Calculated properties

## ordered Mg0.5Zn0.5O(110) slab (Pna2_1, #33), outermost layer ZnO, subsurface ZnO, from the bulk band edges
HSE06 results
surface IP: 7.54 eV

## Cl2IK3(11-20) slab (P-3m1, #164), 4.6 Å film
HSE06 results
surface IP: 6.19 eV

## Gd2O2Te(001) slab (I4/mmm, #139)
r²SCAN results
surface IP: 6.18 eV

## AuGaMg2Se4(100) slab (I-42m, #121), 8.9 Å film
HSE06 results
surface IP: 6.51 eV

## CaO(210) slab, outermost layer a half-occupied layer of CaO, subsurface CaO, from the bulk band edges
HSE06 results
surface IP: 5.00 eV

## MgZnS2 (Pmc21), (110) surface, ending in MgZnS2 over MgZnS2, from the bulk band edges
HSE06 results
surface IP: 6.95 eV

## Ba4ClSbTe2(100) slab (I4/mmm, #139), 3.4 Å film
GGA-PBEsol results
surface IP: 3.03 eV

## CuIn3Sb2Se2(001) slab (P-4m2, #115)
r²SCAN results
surface IP: 5.58 eV

## HfS3Se3Zr2, two-dimensional structure
r²SCAN results
remark: doubtful
IP: 6.26 eV

## AlFO4Sr3(100) slab (I4/mcm, #140), outermost layer Sr, subsurface 2 O, from the bulk band edges
r²SCAN results
surface IP: 4.22 eV

## Cl2Co2O5Sr3(110) slab (Imm2, #44), outermost layer CoO, subsurface O, from the bulk band edges
r²SCAN+U results
surface IP: 6.32 eV

## In3Al5O12 (Ia-3d), (110) surface, ending in half a plane of Al over O, from the bulk band edges
HSE06 results
surface IP: 8.36 eV

## Cs2Cu3F12Zr(0001) slab (R-3m, #166), outermost layer 3 F, subsurface 3 Cu, from the bulk band edges
HSE06 results
surface IP: 8.20 eV

## Cu2SiTe3(010) slab (Cc, #9), outermost layer CuSiTe2, subsurface Cu2Te2, from the bulk band edges
r²SCAN+rVV10 results
surface IP: 4.61 eV

## FNbO3Zn(001) slab (C2/m, #12), outermost layer O, subsurface O and ZnNbF, from the bulk band edges
HSE06 results
surface IP: 7.97 eV

## Au2BaS4Sn(010) slab (C222_1, #20), outermost layer Ba, subsurface 2 S, from the bulk band edges
HSE06 results
surface IP: 4.46 eV

## ordered Mg0.5Cd0.5S0.5Se0.5(010) slab (Pm, #6), 14.6 Å film
GGA-PBEsol results
surface IP: 6.10 eV

## C6H12N2O6P2Zn2(10-1) slab (P2_1/c, #14), outermost layer H, subsurface a half-occupied layer of C, N and OH, from the bulk band edges
r²SCAN+rVV10 results
surface IP: 6.38 eV

## ordered Ge0.4375Si0.5625(120) slab (P1, #1), outermost layer Ge4Si4, subsurface Ge3Si5, from the bulk band edges
r²SCAN results
surface IP: 4.96 eV

## sulvanite Cu3VS4 (P-43m), (111) surface, ending in V over 3 S, from the bulk band edges
HSE06 results
surface IP: 4.51 eV

## Ba2ZrF8 (Pnma), (001) surface, ending in 2 F over F, from the bulk band edges
r²SCAN results
surface IP: 9.01 eV

## rutile GeO2(201) slab
r²SCAN results
surface IP: 7.62 eV

## MgS2SeZn2(010) slab (Imm2, #44), 11.8 Å film
vdW-DF2 results
surface IP: 6.20 eV

## half-Heusler BiRhZr(110) slab
r²SCAN results
surface IP: 4.00 eV

## LiVO3 (Pbcn), (110) surface
r²SCAN results
surface IP: 8.64 eV

## AgFeO8S2(001) slab (C2/m, #12), outermost layer a half-occupied layer of Ag, subsurface O, from the bulk band edges
r²SCAN+U results
surface IP: 5.91 eV

## O8TaTi3(001) slab (P2, #3), outermost layer 2 O, subsurface Ti, Ti, 2 O, 2 O and Ti, from the bulk band edges
HSE06 results
surface IP: 5.22 eV

## BrCsF2Sn(010) slab (Cm, #8), 7.1 Å film
r²SCAN results
surface IP: 5.91 eV

## Br2Cd, two-dimensional structure, two layers, turned 180°, Br over Cd
HSE06@PBE results
IP: 7.97 eV

## Ag3F8(11-1) slab (P2_1/c, #14), outermost layer a half-occupied layer of F, subsurface F, Ag, a half-occupied layer of F and F, from the bulk band edges
r²SCAN results
surface IP: 8.95 eV

## GeNi4O8Ti(311) slab (F-43m, #216), outermost layer a half-occupied layer of Ni, subsurface 4 O and Ge, from the bulk band edges
r²SCAN+U results
surface IP: 6.69 eV

## ordered Sn0.8Ge0.2Se(110) slab (I4, #79), 13.1 Å film
HSE06 results
surface IP: 4.45 eV